DFT results

Formula; Space group; Theory; Unit cell volume [Å³]; Number of formula units Z
BaCaPt4; P6/mmm, hexagonal; r²SCAN; 141.1; 1